Simulation summary

We ran DFT-r2SCAN on MnGaSe3 [Pnma] and found that its Cv(50 K) is 44.5 J/(mol K), its Cv(100 K) is 84.5 J/(mol K), its Cv(200 K) is 111.5 J/(mol K), its Cv(298 K) is 118.5 J/(mol K), its Cv(600 K) is 123.0 J/(mol K) and its Cv(1000 K) is 124.0 J/(mol K).
When Ca3Se2S [P-3m1] is calculated with r2SCAN+rVV10, the Cv(50 K) is 36.0 J/(mol K), the Cv(100 K) is 92.4 J/(mol K), the Cv(200 K) is 130.8 J/(mol K), the Cv(298 K) is 141.0 J/(mol K), the Cv(600 K) is 147.6 J/(mol K) and the Cv(1000 K) is 148.8 J/(mol K).
When TlSn2Br5 (thallium tin bromide) [I4/mcm] is calculated with r2SCAN+rVV10, the Cv(50 K) is 132.0 J/(mol K), the Cv(100 K) is 176.0 J/(mol K), the Cv(200 K) is 192.8 J/(mol K), the Cv(298 K) is 196.8 J/(mol K), the Cv(600 K) is 198.4 J/(mol K) and the Cv(1000 K) is 199.2 J/(mol K).
We ran DFT-r2SCAN on TbNiIn intermetallic [P-62m] and found that its Cv(50 K) is 33.9 J/(mol K), its Cv(100 K) is 59.1 J/(mol K), its Cv(200 K) is 70.2 J/(mol K), its Cv(298 K) is 72.6 J/(mol K), its Cv(600 K) is 74.4 J/(mol K) and its Cv(1000 K) is 74.7 J/(mol K).
We ran r2SCAN+U on Co2O3 [Pbca] and found that its Cv(50 K) is 2.5 J/(mol K), its Cv(100 K) is 16.0 J/(mol K), its Cv(200 K) is 53.0 J/(mol K), its Cv(298 K) is 79.5 J/(mol K), its Cv(600 K) is 110.0 J/(mol K) and its Cv(1000 K) is 119.0 J/(mol K).
When Ca2Ge [Pnma] is calculated with DFT-r2SCAN, the Cv(50 K) is 24.9 J/(mol K), the Cv(100 K) is 52.2 J/(mol K), the Cv(200 K) is 67.8 J/(mol K), the Cv(298 K) is 71.4 J/(mol K), the Cv(600 K) is 74.1 J/(mol K) and the Cv(1000 K) is 74.4 J/(mol K).
We ran DFT-r2SCAN on LaBiO4 [C2/c] and found that its Cv(50 K) is 24.6 J/(mol K), its Cv(100 K) is 58.2 J/(mol K), its Cv(200 K) is 102.0 J/(mol K), its Cv(298 K) is 122.4 J/(mol K), its Cv(600 K) is 141.6 J/(mol K) and its Cv(1000 K) is 146.4 J/(mol K).
We ran r2SCAN+rVV10 on Li(O2)4 [P2/m] and found that its Cv(50 K) is 46.8 J/(mol K), its Cv(100 K) is 109.8 J/(mol K), its Cv(200 K) is 161.1 J/(mol K), its Cv(298 K) is 178.2 J/(mol K), its Cv(600 K) is 201.6 J/(mol K) and its Cv(1000 K) is 213.3 J/(mol K).